r²SCAN predicts that tetragonal ZrTiAuIn (P4mm) has a density of states at the Fermi energy of 0.75 per eV per atom.